{"formula": "MgCdSe2", "sg": "Cm", "case": "at 1 GPa", "xc": "r2SCAN", "unit-cell parameter a [angstrom]": 14.08, "cell length b [angstrom]": 4.251, "lattice constant c [angstrom]": 7.332, "density ρ [g/cm³]": 4.531, "average nearest-neighbor distance [angstrom]": 2.576, "average distance from the Mg site to its 4 nearest neighbors [angstrom]": 2.558}
{"formula": "wurtzite-derived Mg2SbN3", "sg": "Cmc21", "xc": "DD-r2SCANH", "calculated VBM–CBM gap [eV]": 3.20}
{"formula": "V3BrCl2F6", "sg": "C2/m, monoclinic", "xc": "r2SCAN+U+rVV10", "ΔH_f [eV per atom]": -2.54}
{"formula": "HfZrO", "sg": "Pmn21, orthorhombic", "xc": "r2SCAN", "ω_log (r2SCAN) [meV]": 21.6, "r2SCAN product λ⟨ω²⟩ of EPC constant and mean square phonon frequency [meV²]": 197, "clean-limit depairing current density [MA/cm²]": 0.00}
{"formula": "LaNi4Pd8", "sg": "I4/mmm, tetragonal", "xc": "r2SCAN", "minimum Ni–Ni interatomic distance [angstrom]": 2.51, "minimum nickel–palladium bond distance d_min [angstrom]": 2.55, "minimum lanthanum–palladium bond distance d_min [angstrom]": 3.06}
{"formula": "α-BiI", "sg": "C2/m", "xc": "r2SCAN+rVV10 shifted to the HSE06 gap", "calculated absorption onset energy minus bandgap [eV]": 0.11, "photon energy hν at the 10 per micron onset of direct absorption [eV]": 1.99, "direct contribution to the absorption coefficient at 589 nm [per μm]": 12, "maximum theoretical PV efficiency for a 0.5-micrometer-thick absorber (direct absorption only) [%]": 28.1}
{"formula": "Cs2RbTlBi2", "sg": "Ibam, orthorhombic", "xc": "r2SCAN+rVV10", "hole effective mass along a [m_e]": 0.56, "m_h* (∥ c) [m_e]": 2.2, "hole effective mass along b [m_e]": 4.7}
{"formula": "potassium lutetium double molybdate (KLuMo2O8)", "sg": "Pbcn, orthorhombic", "xc": "r2SCAN", "rigidity modulus [GPa]": 18, "Young's modulus of elasticity [GPa]": 47}